At the DFT (r2SCAN) level, ordered Na0.5Li1.5Ge [Pnma] shows an elastic constant (C44) of 31.4 GPa, an elastic constant (C55) of 16.6 GPa and an elastic constant (C66) of 17.4 GPa.
According to r2SCAN+U, CaZnFe(AsO4)2(O2) [P-1] has an elastic constant (C24) of -17.9 GPa, an elastic constant (C25) of -8.8 GPa, an elastic constant (C26) of 14.1 GPa, an elastic constant (C35) of 6.2 GPa and an elastic constant (C36) of 7.6 GPa.
At the r2SCAN+rVV10 level, C8H9BrF3NO [P1] shows an elastic constant (C11) of 35.1 GPa, an elastic constant (C12) of 4.6 GPa, an elastic constant (C13) of 5.6 GPa, an elastic constant (C22) of 24.0 GPa, an elastic constant (C23) of 8.1 GPa and an elastic constant (C33) of 22.1 GPa.
At the DFT (r2SCAN) level, In5Zn2Zr4 [P2/m] shows an elastic constant (C44) of 70.4 GPa, an elastic constant (C55) of 53.5 GPa, an elastic constant (C66) of 72.2 GPa, an elastic constant (C15) of -3.2 GPa, an elastic constant (C25) of 6.0 GPa and an elastic constant (C35) of 1.1 GPa.
According to DFT (r2SCAN), AlGa2AuLa [Imm2] has an elastic constant (C44) of 60.3 GPa, an elastic constant (C55) of 54.6 GPa and an elastic constant (C66) of 51.1 GPa.
At the DFT (r2SCAN) level, CaAg4As2 [R-3m] shows an elastic constant (C11) of 128 GPa, an elastic constant (C12) of 69.8 GPa, an elastic constant (C13) of 39.8 GPa, an elastic constant (C33) of 89.1 GPa, an elastic constant (C44) of 18.3 GPa and an elastic constant (C14) of 15.7 GPa.
At the r2SCAN+rVV10 level, Bi2Ba3Se6 [C2/m] shows an elastic constant (C46) of 4.6 GPa.
At the r2SCAN+rVV10 level, CH3LaO7S [P4_3] shows an elastic constant (C16) of 1.8 GPa.
At the DFT (r2SCAN) level, MgZr2N3 [Pnma] shows an elastic constant (C11) of 451 GPa, an elastic constant (C12) of 114 GPa, an elastic constant (C13) of 116 GPa, an elastic constant (C22) of 471 GPa, an elastic constant (C23) of 117 GPa and an elastic constant (C33) of 455 GPa.
According to DFT (r2SCAN), SrPd [Cmcm] has an elastic constant (C44) of 29.1 GPa, an elastic constant (C55) of 24.0 GPa and an elastic constant (C66) of 21.2 GPa.
According to DFT (r2SCAN), LaGe [Cmcm] has an elastic constant (C11) of 116 GPa, an elastic constant (C12) of 44.3 GPa, an elastic constant (C13) of 51.3 GPa, an elastic constant (C22) of 129 GPa, an elastic constant (C23) of 26.3 GPa and an elastic constant (C33) of 113 GPa.
At the DFT (r2SCAN) level, Y2GeO5 [C2/c] shows an elastic constant (C46) of 14.8 GPa.
According to r2SCAN+rVV10, Mg(HSeO3)2·4H2O [C2/c] has an elastic constant (C44) of 5.6 GPa, an elastic constant (C55) of 17.4 GPa, an elastic constant (C66) of 8.3 GPa, an elastic constant (C15) of -3.3 GPa, an elastic constant (C25) of 4.5 GPa and an elastic constant (C35) of -6.1 GPa.
At the r2SCAN+U+rVV10 level, Fe2(NH3)10OCl4·8NH3 [P-1] shows an elastic constant (C11) of 27.8 GPa, an elastic constant (C12) of 11.8 GPa, an elastic constant (C13) of 11.6 GPa, an elastic constant (C22) of 19.0 GPa, an elastic constant (C23) of 12.1 GPa and an elastic constant (C33) of 21.7 GPa.
According to r2SCAN+rVV10, CaLa4S5 [I4/m] has an elastic constant (C11) of 175 GPa, an elastic constant (C12) of 46.1 GPa, an elastic constant (C13) of 23.8 GPa, an elastic constant (C33) of 202 GPa, an elastic constant (C44) of 26.7 GPa and an elastic constant (C66) of 47.4 GPa.
At the DFT (r2SCAN) level, ZrLi2TeO6 [R3] shows an elastic constant (C15) of 13.8 GPa.
At the DFT (r2SCAN) level, GaCu4La2Ge3 [P-4m2] shows an elastic constant (C11) of 175 GPa, an elastic constant (C12) of 46.9 GPa, an elastic constant (C13) of 80.1 GPa, an elastic constant (C33) of 144 GPa, an elastic constant (C44) of 69.7 GPa and an elastic constant (C66) of 50.1 GPa.
According to DFT (r2SCAN), Pd7Se2 [P2_1/c] has an elastic constant (C46) of -0.4 GPa.
According to DFT (r2SCAN), LaB3O6 [C2/c] has an elastic constant (C11) of 181 GPa, an elastic constant (C12) of 84.7 GPa, an elastic constant (C13) of 108 GPa, an elastic constant (C22) of 246 GPa, an elastic constant (C23) of 110 GPa and an elastic constant (C33) of 205 GPa.
According to r2SCAN+rVV10, C8H18O12U [P-1] has an elastic constant (C11) of 53.7 GPa, an elastic constant (C12) of 10.3 GPa, an elastic constant (C13) of 8.4 GPa, an elastic constant (C22) of 21.1 GPa, an elastic constant (C23) of 11.9 GPa and an elastic constant (C33) of 29.0 GPa.
At the DFT (r2SCAN) level, RhNb3P6O24 [R3] shows an elastic constant (C15) of 1.1 GPa.
According to r2SCAN+rVV10, SrPTe3 [P2_1/c] has an elastic constant (C44) of 18.6 GPa, an elastic constant (C55) of 16.6 GPa, an elastic constant (C66) of 12.3 GPa, an elastic constant (C15) of -3.8 GPa, an elastic constant (C25) of 2.4 GPa and an elastic constant (C35) of 3.4 GPa.
According to DFT (r2SCAN), CuRhLa2Ge2 [P-6m2] has an elastic constant (C11) of 143 GPa, an elastic constant (C12) of 99.5 GPa, an elastic constant (C13) of 58.4 GPa, an elastic constant (C33) of 117 GPa and an elastic constant (C44) of 26.5 GPa.
At the DFT (r2SCAN) level, Ca5MgS6 [C2/m] shows an elastic constant (C44) of 47.6 GPa, an elastic constant (C55) of 48.4 GPa, an elastic constant (C66) of 42.6 GPa, an elastic constant (C15) of -7.6 GPa, an elastic constant (C25) of 6.8 GPa and an elastic constant (C35) of -0.3 GPa.
According to DFT (r2SCAN), La5CuIn4 [P4/mmm] has an elastic constant (C11) of 66.2 GPa, an elastic constant (C12) of 33.5 GPa, an elastic constant (C13) of 45.0 GPa, an elastic constant (C33) of 67.8 GPa, an elastic constant (C44) of 33.9 GPa and an elastic constant (C66) of 34.6 GPa.
According to DFT (r2SCAN), InSr [Fdd2] has an elastic constant (C11) of 60.1 GPa, an elastic constant (C12) of 20.2 GPa, an elastic constant (C13) of 18.0 GPa, an elastic constant (C22) of 60.3 GPa, an elastic constant (C23) of 13.0 GPa and an elastic constant (C33) of 47.5 GPa.
At the DFT (r2SCAN) level, UCeRb2N4 [P2/m] shows an elastic constant (C46) of -6.0 GPa.
At the r2SCAN+U level, ZnNiP4O12 [C2/c] shows an elastic constant (C11) of 90.5 GPa, an elastic constant (C12) of 45.5 GPa, an elastic constant (C13) of 43.5 GPa, an elastic constant (C22) of 150 GPa, an elastic constant (C23) of 69.5 GPa and an elastic constant (C33) of 118 GPa.
According to r2SCAN+rVV10, C16H20MnN8O6 [P-1] has an elastic constant (C45) of 6.3 GPa, an elastic constant (C46) of 0.7 GPa and an elastic constant (C56) of -3.8 GPa.
According to DFT (r2SCAN), Fe3VTa2 [P6_3/mmc] has an elastic constant (C11) of 371 GPa, an elastic constant (C12) of 139 GPa, an elastic constant (C13) of 117 GPa, an elastic constant (C33) of 359 GPa and an elastic constant (C44) of 86.1 GPa.
At the DFT (r2SCAN) level, GaIn2Ba [Amm2] (remark: elastically unstable) shows an elastic constant (C11) of 73.3 GPa, an elastic constant (C12) of 32.8 GPa, an elastic constant (C13) of 4.4 GPa, an elastic constant (C22) of 57.9 GPa, an elastic constant (C23) of 30.1 GPa and an elastic constant (C33) of 69.2 GPa.
According to r2SCAN+rVV10, C28H32N6 [P-1] has an elastic constant (C45) of -2.3 GPa, an elastic constant (C46) of 0.6 GPa and an elastic constant (C56) of 1.0 GPa.